DFT results

r2SCAN+rVV10 with HSE06 band edges gives a zinc antisite on the aluminum site in zinc aluminum telluride (ZnAl2Te4) (space group #82) (site 2b at 0 0 0.5, in the growth that favours it most) a midgap formation energy of -0.02 eV. r2SCAN with HSE06 band edges gives a vacant oxygen site in yttrium bismuth oxide (Y3BiO3) (space group #12) (site 4i at 0.34 0 0.99, in the growth that favours it most) (remark: further charges may be stable) a midgap formation energy of 0.21 eV. r2SCAN with HSE06 band edges predicts that nickel incorporated on the copper sublattice in copper indium aluminum selenide (Cu2InAlSe4) (space group #82) (site 2a at 0 0 0, in the growth that favours it most) has a midgap formation energy of 0.46 eV. r2SCAN with HSE06 band edges predicts that selenium incorporated on the arsenic sublattice in vanadium ruthenium arsenide (VRuAs) (space group #216) (in the growth that favours it most) (remark: further charges may be stable) has a midgap formation energy of 1.23 eV. r2SCAN+rVV10 with HSE06 band edges predicts that an indium antisite on the sulfur site in strontium indium sulfide (SrIn2S4) (space group #70) (site 32h at 0.02 -0.0 0.66, in the growth that favours it most) (remark: further charges may be stable) has a midgap formation energy of 2.05 eV. r2SCAN+rVV10 with HSE06 band edges gives Al on Zr's site in CsKZrS3 (space group C2/c) (in the growth that favours it most) a midgap formation energy of 0.63 eV. r2SCAN with HSE06 band edges predicts that beryllium incorporated on the boron sublattice in BCuHg2S4 (space group #82) (in the growth that favours it most) (remark: further charges may be stable) has a midgap formation energy of 0.49 eV. r2SCAN with HSE06 band edges predicts that O vacancy in K6Si2O7 (space group P21/c) (site 4e at 0.43 0.66 0.63, in the growth that favours it most) (remark: further charges may be stable) has a midgap formation energy of 0.46 eV. r2SCAN with HSE06 band edges predicts that zirconium incorporated on the yttrium sublattice in orthorhombic yttrium cobaltite (in equilibrium with the phases into which the crystal would decompose) has a midgap formation energy of 0.24 eV. r2SCAN+rVV10 with HSE06 band edges gives an aluminum antisite on the lithium site in lithium aluminium amide (LiAl(NH2)4) (space group #14) (in equilibrium with the phases into which the crystal would decompose) (remark: further charges may be stable) a midgap formation energy of 1.92 eV. r2SCAN with HSE06 band edges gives chlorine incorporated on the oxygen sublattice in tin(II) oxysulfate (Sn2O(SO4)) (space group #114) (site 8e at 0.15 0.32 0.44, in the growth that favours it most) a midgap formation energy of 0.79 eV. r2SCAN+rVV10 with HSE06 band edges gives an arsenic self-interstitial in leiteite zinc metaarsenite (in the growth that favours it most) a midgap formation energy of 3.48 eV. r2SCAN with HSE06 band edges gives lithium incorporated on the strontium sublattice in strontium magnesium nitride (SrMg2N2) (space group #164) (in the growth that favours it most) (remark: further charges may be stable) a midgap formation energy of 1.34 eV. r2SCAN+rVV10 with HSE06 band edges gives lithium in an interstitial position in rock-salt rubidium hydride (in equilibrium with the phases into which the crystal would decompose) a midgap formation energy of 0.13 eV. r2SCAN with HSE06 band edges gives a zinc self-interstitial in BaO8P2Zn2 (space group #14) (in the growth that favours it most) (remark: further charges may be stable) a midgap formation energy of 1.40 eV. r2SCAN with HSE06 band edges predicts that lanthanum incorporated on the mercury sublattice in stannite Cu2GeHgS4 (space group #121) (in the growth that favours it most) has a midgap formation energy of 1.49 eV. r2SCAN+rVV10 with HSE06 band edges predicts that chlorine incorporated on the sulfur sublattice in tungsten disulphide (WS2) (space group #187) (site 2h at 1/3 2/3 0.08, in the growth that favours it most) has a midgap formation energy of 1.29 eV. r2SCAN+rVV10 with HSE06 band edges predicts that a nitrogen self-interstitial in cubic antiperovskite BiNSr3 (in the growth that favours it most) has a midgap formation energy of 1.55 eV. r2SCAN with HSE06 band edges predicts that Ir vacancy in IrSiS (space group P21/c) (in the growth that favours it most) has a midgap formation energy of 3.48 eV. r2SCAN+rVV10 with HSE06 band edges gives oxygen incorporated on the sulfur sublattice in AsAuS (space group #29) (in the growth that favours it most) a midgap formation energy of 1.23 eV. r2SCAN with HSE06 band edges gives arsenic incorporated on the nitrogen sublattice in alpha-silicon nitride (site 6c at 0.0 0.69 0.04, in the growth that favours it most) (remark: further charges may be stable) a midgap formation energy of 4.22 eV. r2SCAN with HSE06 band edges predicts that a vacant strontium site in monoclinic strontium orthosilicate (site 4e at 0.31 0.16 0.08, in the growth that favours it most) (remark: further charges may be stable) has a midgap formation energy of -0.41 eV. r2SCAN with HSE06 band edges gives Sr on Zn's site in Sr2ZnPdO5 (space group Cmc21) (in equilibrium with the phases into which the crystal would decompose) a midgap formation energy of 1.93 eV. r2SCAN with HSE06 band edges predicts that a vacant oxygen site in hafnium titanate (HfTiO4) (space group #13) (site 4g at 0.24 0.08 0.59, in the growth that favours it most) (remark: further charges may be stable) has a midgap formation energy of -0.78 eV.